Simulation summary

Within DD-RSH-CAM, the point defect V$_{O}$ in inverse spinel Mg$_{2}$SnO$_{4}$ in Imma (Wyck. 8h, x/a = 0, y/b = 0.02, z/c = 0.24) (remark: further charges may be stable) is found to have a (2+/1+) thermodynamic transition level above the valence band edge of 3.82 eV, a (2+/1+) thermodynamic transition level below the conduction band edge of 2.40 eV, a (1+/0) thermodynamic transition level above the valence band edge of 4.08 eV and a (1+/0) thermodynamic transition level below the conduction band edge of 2.13 eV.
ordered Ta$_{0.5}$Nb$_{0.5}$As$_{2}$ in Cm was studied in DFT (r2SCAN), where its E$_{form}$ equals -0.57 eV atom⁻¹.
Yb$_{3}$SbBr$_{3}$ in Pm$\bar{3}$m was studied in hybrid DFT (HSE06), where its computed minimum direct band gap equals 1.39 eV, its computed E$_{g}$^SOC equals 1.12 eV and its computed smallest same-k valence-to-conduction gap with SOC equals 1.12 eV.
Within HSEsol, Mg3Hg4Cd8InS16 in P-4m2 is found to have a magnetization M of 0.00 μB/atom.